Computed values

* CrGdBr6 (C2, #5): r2SCAN+U+rVV10 E_above_hull 38 meV/atom, ρ_calc 4.65 g/cc
* ordered KMgSb0.5P0.5 (P4mm, #99): r2SCAN+rVV10 E_above_hull 29 meV/atom, E_coh 2.72 eV/atom, ρ_calc 2.77 g/cc, ΔEf with SOC -0.749 eV/atom
* C4H8Br2CdO4Pb2 (P-1): r2SCAN+rVV10 E_above_hull 157 meV/atom, E_coh 4.04 eV/atom, ρ_calc 4.67 g/cc, ΔEf with SOC -0.616 eV/atom
* C7H3KN2O6 (C2/c): r2SCAN+rVV10 E_above_hull 507 meV/atom, E_coh 5.09 eV/atom, ρ_calc 1.92 g/cc
* V2O5 (C2/m, #12): r2SCAN+rVV10 E_above_hull 15 meV/atom, E_coh 5.94 eV/atom, ρ_calc 3.50 g/cc; vs lab value: V2O5 (Pmmn): cohesive energy 5.68 eV per atom (atomization enthalpy at 298 K, from measured heats, thermochemical cycle), density 3.35 g/cm³ (298 K)
* FeCuYRaO5 (P4mm, #99): r2SCAN+U (remark: One compound that might be among its lowest competing phases, Ra14Y7Cu20O42 (structure by analogy, space group P1, with 83 atoms in its primitive cell), went uncalculated, so the energy above the hull may be too low) E_above_hull 0.0 meV/atom
* Hf2P2O12Se (Cc, #9): r2SCAN E_above_hull 0.0 meV/atom, E_coh 5.83 eV/atom, ρ_calc 4.33 g/cc, ΔEf with SOC -2.525 eV/atom
* C16H14N2O2S (P-1, #2): r2SCAN+rVV10 E_above_hull 210 meV/atom, E_coh 5.09 eV/atom, ρ_calc 1.47 g/cc
* CoMg2SrH8 (P-3m1, #164): r2SCAN E_above_hull 4 meV/atom, E_coh 2.77 eV/atom, ρ_calc 2.98 g/cc
* CrBF5 (C2/c, #15): r2SCAN+U E_above_hull 0.0 meV/atom, ρ_calc 2.73 g/cc
* TlHgAt (P4/nmm, #129): r2SCAN+rVV10 E_above_hull 32 meV/atom, ρ_calc 9.52 g/cc, ΔEf with SOC -0.251 eV/atom
* Th2CuAcN4 (Cmcm, #63): r2SCAN E_above_hull 0.0 meV/atom, E_coh 6.22 eV/atom, ρ_calc 10.17 g/cc, ΔEf with SOC -1.414 eV/atom
* CaAgCrCl6 (P-31c): r2SCAN+U E_above_hull 26 meV/atom, ρ_calc 3.16 g/cc
* YSbO4 (C2/c, #15): r2SCAN E_above_hull 41 meV/atom, E_coh 5.59 eV/atom, ρ_calc 6.13 g/cc, ΔEf with SOC -2.582 eV/atom
* GaPTeSe3 (P1, #1): r2SCAN+rVV10 E_above_hull 59 meV/atom, E_coh 3.13 eV/atom, ρ_calc 4.67 g/cc, ΔEf with SOC -0.267 eV/atom
* Tb2PrK3Te6 (C2/m, #12): r2SCAN+rVV10 (remark: 4f levels left out) E_above_hull 2 meV/atom, ρ_calc 5.18 g/cc, ΔEf with SOC -1.651 eV/atom
* Co2CaTlCl8 (P-1, #2): r2SCAN+U+rVV10 E_above_hull 129 meV/atom, ρ_calc 3.46 g/cc, ΔEf with SOC -1.312 eV/atom
* NpMnKCl6 (P-31c, #163): r2SCAN+U+rVV10 E_above_hull 66 meV/atom, ρ_calc 3.39 g/cc, ΔEf with SOC -2.061 eV/atom
* Pu2AcTl3Se6 (C2/m, #12): r2SCAN+rVV10 E_above_hull 15 meV/atom, E_coh 4.35 eV/atom, ρ_calc 8.00 g/cc, ΔEf with SOC -1.418 eV/atom
* AuBiO3 (Cmcm, #63): r2SCAN E_above_hull 111 meV/atom, E_coh 3.49 eV/atom, ρ_calc 9.97 g/cc, ΔEf with SOC -0.569 eV/atom
* C6H4BF3N2Se (P-1): r2SCAN+rVV10 E_above_hull 264 meV/atom, E_coh 5.18 eV/atom, ρ_calc 2.19 g/cc
* NpRbCs2F8 (I-4m2, #119): r2SCAN+U E_above_hull 0.0 meV/atom, ρ_calc 4.86 g/cc
* AgTl2Rb3Br6 (C2/m, #12): r2SCAN+rVV10 E_above_hull 54 meV/atom, E_coh 2.94 eV/atom, ρ_calc 4.91 g/cc, ΔEf with SOC -1.305 eV/atom
* FeCaSiO5 (C2/c, #15): r2SCAN+U E_above_hull 82 meV/atom, ρ_calc 3.81 g/cc
* SrB2S4 (Cccm, #66): r2SCAN E_above_hull 0.0 meV/atom, E_coh 4.81 eV/atom, ρ_calc 2.87 g/cc
* Sr7TeI12 (R-3, #148): r2SCAN+rVV10 E_above_hull 37 meV/atom, E_coh 3.59 eV/atom, ρ_calc 4.06 g/cc, ΔEf with SOC -1.900 eV/atom
* SrAt2 (P-3m1, #164): r2SCAN+rVV10 E_above_hull 0.0 meV/atom, ρ_calc 5.85 g/cc, ΔEf with SOC -1.521 eV/atom
* HgK4As2 (R-3m, #166): r2SCAN+rVV10 E_above_hull 0.0 meV/atom, E_coh 2.06 eV/atom, ρ_calc 3.23 g/cc, ΔEf with SOC -0.561 eV/atom
* ordered K1.5Na0.5CeS3 (C2/m, #12): r2SCAN+rVV10 E_above_hull 0.0 meV/atom, E_coh 4.43 eV/atom, ρ_calc 3.20 g/cc
* HoCe2K3S6 (C2/m, #12): r2SCAN+rVV10 (remark: 4f levels left out) E_above_hull 6 meV/atom, ρ_calc 3.87 g/cc, net magnetic moment excluding Ho 4f moments 0.00 μB per formula unit
* MoZr2O6 (P-1, #2): r2SCAN+U E_above_hull 74 meV/atom, ρ_calc 6.08 g/cc
* CdBaI4 (I41/amd, #141): r2SCAN+rVV10 E_above_hull 87 meV/atom, E_coh 2.88 eV/atom, ρ_calc 4.28 g/cc, ΔEf with SOC -1.300 eV/atom